ZrFe4Si2(1 0 0) slab (P42/mnm, no. 136), 3.4 Å film by PBEsol+DMFT -> long-time d-shell moment in the paramagnet (maximum over sites) 2.277 μB, largest unscreened (instantaneous) d-shell local moment 2.601 μB
ScPd4Au (Cmmm, no. 65) by PBEsol+DMFT -> long-time d-shell moment in the paramagnet (maximum over sites) 0.013 μB, largest unscreened (instantaneous) d-shell local moment 0.645 μB, mass enhancement m*/m 1.014
AlCoSe3 (Cmc21) by PBEsol+DMFT -> long-time d-shell moment in the paramagnet (maximum over sites) 0.170 μB, largest unscreened (instantaneous) d-shell local moment 1.397 μB, mass enhancement m*/m 1.291
MnAu2Ag6 (P-1, no. 2), +2% uniaxial strain along [100] by PBEsol+DMFT -> long-time d-shell moment in the paramagnet (maximum over sites) 3.839 μB, largest unscreened (instantaneous) d-shell local moment 3.914 μB
Cu2Sb-type MnAlGe, at 20 GPa by PBEsol+DMFT -> long-time d-shell moment in the paramagnet (maximum over sites) 1.703 μB, largest unscreened (instantaneous) d-shell local moment 2.410 μB
CsCl-type RhIn (Pm-3m, no. 221), -3% biaxial strain in the (001) plane by PBEsol+DMFT -> long-time d-shell moment in the paramagnet (maximum over sites) 0.033 μB, largest unscreened (instantaneous) d-shell local moment 1.137 μB, mass enhancement m*/m 1.106
Sc3NbCo4 (P4/mmm) by PBEsol+DMFT (remark: doubtful: the result may owe much to the strain of another method's geometry) -> long-time d-shell moment in the paramagnet (maximum over sites) 0.522 μB, mass enhancement m*/m 1.681
YCuMnGe2 (I-4m2), neutral Cu vacancy, 25-atom cell by PBEsol+DMFT -> long-time d-shell moment in the paramagnet (maximum over sites) 3.215 μB, largest unscreened (instantaneous) d-shell local moment 3.423 μB
double perovskite La2ZnRhO6 by PBEsol+DMFT -> long-time d-shell moment in the paramagnet (maximum over sites) 0.784 μB, largest unscreened (instantaneous) d-shell local moment 1.405 μB
Co2V2Se3S3 (Pm, no. 6) by PBEsol+DMFT -> long-time d-shell moment in the paramagnet (maximum over sites) 0.654 μB, largest unscreened (instantaneous) d-shell local moment 1.956 μB, mass enhancement m*/m 1.542
Co2In2SnBi (Cm, no. 8) by PBEsol+DMFT -> long-time d-shell moment in the paramagnet (maximum over sites) 0.241 μB, largest unscreened (instantaneous) d-shell local moment 1.367 μB, mass enhancement m*/m 1.379
YMn2Ga2C (P4/mmm, no. 123) by PBEsol+DMFT -> long-time d-shell moment in the paramagnet (maximum over sites) 1.335 μB, largest unscreened (instantaneous) d-shell local moment 2.349 μB, mass enhancement m*/m 2.800
MgVI4 (R-3m, no. 166), Li_Mg, 1 in 4 by PBEsol+DMFT -> long-time d-shell moment in the paramagnet (maximum over sites) 3.065 μB, largest unscreened (instantaneous) d-shell local moment 3.175 μB
CrRh5(0 1 0) slab (Cmmm, no. 65), 5.6 Å film by PBEsol+DMFT -> long-time d-shell moment in the paramagnet (maximum over sites) 1.284 μB, largest unscreened (instantaneous) d-shell local moment 2.438 μB, mass enhancement m*/m 1.645
Fe3Pt4Cu (P4/mmm, no. 123), Cr_Fe (site 1 of 2), 16.7% Cr by PBEsol+DMFT -> long-time d-shell moment in the paramagnet (maximum over sites) 2.778 μB, largest unscreened (instantaneous) d-shell local moment 3.260 μB
Co2Ag2Ir3 (Cm), +0.8% biaxial strain in the (001) plane by PBEsol+DMFT -> long-time d-shell moment in the paramagnet (maximum over sites) 1.008 μB, largest unscreened (instantaneous) d-shell local moment 1.688 μB, mass enhancement m*/m 1.866